Computed values

Crystal; Space group; Theory; Density of states at the Fermi level [per eV per atom]
Pd2ScY; No. 123; r²SCAN; 0.61
Sn2GaLa3; No. 62; r²SCAN; 0.49
PuCu6Al6; Immm; r²SCAN; 0.35
Fe4VZr; No. 216; r²SCAN; 1.04
Eu2O2Br; C2/m; r²SCAN; 1.44
CoLa2Ca; No. 166; r²SCAN; 0.95
IrMgAs; No. 189; r²SCAN; 0.22
LaPd2Ge3; I4/mmm; r²SCAN; 0.47
Sr2MgAg; P4/mmm; r²SCAN; 0.85
Ca2Fe3B5; C2; r²SCAN; 0.22
AcScPd2Ga2; P-3m1; r²SCAN; 0.69
Au3PdBa3; No. 44; r²SCAN; 0.50